crystal, symmetry, theory, result
NdIrGe2, Immm, DFT-r2SCAN, volume of the unit cell (32 atoms) 636.2 Å³; volume per atom 19.88 Å³
Na2CdSnS4, I-4, DFT-r2SCAN, volume of the unit cell (Z = 2) 427.5 Å³